| Compound | Space group | Functional | Energy above the convex hull of competing phases [meV per atom] |
|---|---|---|---|
| cubic Rb₂CdPdCl₆ | #225 | r2SCAN+rVV10 | 52 |
| (PBr3)(P4O9) | R3m | r2SCAN+D4 | 60 |
| tetragonal Li₂CaSnS₄ | #121 | r²SCAN | 40 |
| monoclinic ferric oxide | #12 | r2SCAN+U | 45 |